Simulation summary

monoclinic C5O10Rb4 (space group P2/m) by r²SCAN → V/N 16.8 Å³ per atom
CaC2-type C2Y, -3% uniaxial strain along [001] by r²SCAN → N(E) within ~0.2 eV of EF 0.231 states/eV per atom, Fermi velocity averaged over the Fermi surface 10.09 10⁵ m/s, orientationally averaged unscreened plasma frequency 7.168 eV, in-plane Drude plasma frequency 6.444 eV, bare c-axis plasma frequency ωp,c 8.431 eV, ρ × λ (directional average) 10.35 10⁻¹⁶ Ω m²
4H-SZn(11-20) surface, 5.7 Å film by GGA-PBEsol → avg. NN distance rNN 2.262 Å, film thickness measured between the outermost atomic centers 4.061 Å, minimum atomic pair distance r_min 2.234 Å
trigonal Al2K2O7Sb2 (space group P-3m1) by HSE → calculated smallest direct gap 4.77 eV
zinc blende OZn, at 3 GPa by r²SCAN → harmonic average of the effective mass of holes over crystal directions 0.508 m_e [experiment: OZn (wurtzite, P63mc) at ambient pressure: hole mass = 0.59 m_e (single value)]
monoclinic Ca2FP (space group P21/c) by r²SCAN → calculated band gap Eg 2.58 eV
BaPtSi3 (space group I4mm), neutral Si vacancy (5-fold site), 25-atom cell by r²SCAN → mean outward NN displacement Δr around the defect 0.370 Å, largest displacement of a host atom 0.391 Å
Ag3PO4 (space group P-4b2) by r²SCAN → ΔHf -1.21 eV/atom [experiment: Ag3PO4 (P-43n): formation enthalpy = -1.302 eV/atom (298 K)]
trigonal Br7Nb3Se (space group P3m1) by r2SCAN+rVV10 → ΔHf -1.16 eV/atom
rock salt LaS (space group Fm-3m), -1.6% biaxial strain in the (001) plane by r²SCAN → room-temperature resistivity 16.4 μΩ-cm [experiment: unstrained LaS (NaCl type, Fm-3m): resistivity = 30 μΩ cm]
orthorhombic CSi15 (space group Amm2), on the lattice of Ge15C by GGA-PBE (remark: doubtful: the gap is so narrow that the bands may be crossed or inverted) → calculated band gap Eg 0.09 eV
SnP2S6 (space group Pnn2) by r2SCAN+rVV10 → volumetric mass density 3.13 g/cm^3, cohesion energy 3.55 eV/atom
zinc blende CdSe, -0.8% biaxial strain in the (001) plane by GGA-PBEsol → calculated lowest direct bandgap 0.431 eV [experiment: unstrained CdSe (sphalerite, F-43m): band gap = 1.7 eV (300 K, direct)]
rhombohedral Ag3As2Na3 (space group R-3m) by GGA-PBE → net magnetic moment μ 0.00 μ_B/atom
litharge (OPb) by r2SCAN+rVV10 → volumetric mass density 9.34 g/cm^3, energy relative to competing phases -197 meV per atom, cohesion energy 4.25 eV/atom [experiment: density = 9.3 g/cm³ (litharge (tetragonal)), cohesive energy = 3.4214 eV per atom (red, 0 K)]
rhombohedral MnNiO6Tc2 (space group R3) by r²SCAN → volumetric mass density 6.26 g/cm^3, energy relative to competing phases 23 meV per atom, cohesion energy 5.36 eV/atom
trigonal EuMgO8S2 (space group P-3) by r²SCAN → volumetric mass density 4.05 g/cm^3, energy relative to competing phases 7 meV per atom, cohesion energy 4.94 eV/atom
rhombohedral CrO6Y3 (space group R3), double counting: following, kelvin: 1200 by PBEsol+DMFT at 1200 K, paramagnetic → paramagnetic DMFT band gap 3.4 eV, largest long-lived local moment along one axis in paramagnetic DMFT 2.9 μ_B, maximum root-mean-square z component of the instantaneous local moment in DMFT 3.08 μ_B
trigonal BeNi2Si2 (space group P-3m1) by GGA-PBEsol → net magnetic moment μ 0.00 μ_B/atom
K2S2O6 (space group P321), gap: G0W0 by the Bethe-Salpeter equation (on r2SCAN's bands) → Eb^BSE (lowest singlet exciton) 2.800 eV, energy separation from S1 to the first bright excitonic state 1084 meV, splitting between the lowest singlet and the first non-dark singlet 1082 meV, total oscillator strength density of the lowest-lying bright exciton 2.52 per nm³, oscillator strength of the first bright exciton along its strongest polarization direction 7.6 per nm³, energy of the lowest singlet exciton relative to the lowest triplet 861.9 meV
cubic BeIr2Zr (space group Fm-3m) by r²SCAN → volumetric mass density 13.66 g/cm^3, density of states at the Fermi level 0.04 per eV per atom
Th3P4-type Sb4Th3 by GGA-PBEsol → mean linear thermal expansion coefficient at 300 K (full QHA, PBEsol) 9.3 ×10⁻⁶ K⁻¹, absolute ratio of negative- to positive-Grüneisen mode contributions to thermal expansion at 300 K (PBEsol) 0.0 %
Ni3Si7 (space group Im-3m) by r²SCAN → volumetric mass density 4.75 g/cm^3, energy relative to competing phases 296 meV per atom, cohesion energy 4.68 eV/atom, density of states at the Fermi level 0.49 per eV per atom
rock salt CTa (space group Fm-3m), +1.6% biaxial strain in the (001) plane by PET-OMAD-S (machine-learned potential) → lowest ω_opt(Γ) (< 0 if imaginary) 512.2 cm-1
In2GaBi3S9, sheet by r²SCAN → calculated lowest direct bandgap 1.954 eV
cubic AlB3N4 (space group P-43m) by GGA-PBEsol → compression modulus 316 GPa
rhombohedral AlO3Y (space group R-3), +0.5% biaxial strain in the (0001) plane by vdW-DF-cx (remark: doubtful: it includes the strain energy of another functional's geometry) → energy relative to the unstrained structure -1.151 meV per atom
trigonal AgBr2Rb (space group P-3m1) by HSE06+D3(BJ) → calculated band gap Eg 3.58 eV
ScRe2O6 (space group P21/c) by a test of r2SCAN's magnetic order (no splitting calculated) → average altermagnetic splitting ⟨ΔE⟩ from HSE06 0.000 eV
hexagonal Mn2O6W (space group P6322) by r2SCAN+rVV10 → volumetric mass density 6.53 g/cm^3, energy relative to competing phases 96 meV per atom, cohesion energy 5.76 eV/atom
triclinic Au3RbSn2 (space group P-1) by r²SCAN → net magnetic moment μ 0.00 μ_B/atom
rhombohedral AlZn(0001) surface (space group R-3m) by r²SCAN → Cl adsorption energy with the functional used in this calculation -1.14 eV, adsorption energy of OH calculated with this run's functional -0.92 eV, E_ads(Cl) − E_ads(OH) (functional of the try) -0.22 eV